crystal  symmetry  functional  optical reflectivity R at 450 nm [%]  optical reflectivity R at 550 nm [%]  optical reflectivity R at 633 nm [%]  optical reflectivity R at 650 nm [%]
GaZn6Ca12  Im-3, #204  r²SCAN  57  64  71  71